Ag4GeS6Si (P1, triclinic) (uniaxial [100] strain of +2%) was studied in GGA-PBEsol, where its volume per atom equals 21.1 Å³/atom.
Within r2SCAN+rVV10, Cl2Cs3I3Na2 (I4/mmm, tetragonal) is found to have a volume per atom of 42.0 Å³/atom.
Within SevenNet-l3i5 (machine-learned potential), AlCoMnRh (F-43m, cubic) is found to have a volume per atom of 12.9 Å³/atom.
SnTe4Zr (Cmc21, orthorhombic) (uniaxial [010] strain of +1.5%) was studied in r2SCAN+D3(BJ), where its volume per atom equals 32.2 Å³/atom.